With r2SCAN with HSE06 band edges, we obtain for the v_O defect in magnesium zinc oxide Mg2ZnO3 in P-3m1 (2d site at (1/3, 2/3, 0.83)) (remark: further charges may be stable) a no. of unpaired electrons for defect charge +2 of 0.00, a no. of unpaired electrons for defect charge +1 of 1 and a no. of unpaired electrons for defect charge 0 of 0.00.

With r2SCAN+rVV10, we obtain for a (001) slab of rubidium gadolinium telluride RbGdTe4 in P4/nbm (top layer half a plane of Rb, then 2 Te) (remark: The ionisation energy lies outside the usual range, so it may be wrong) an E_surf of 0.37 J/m2.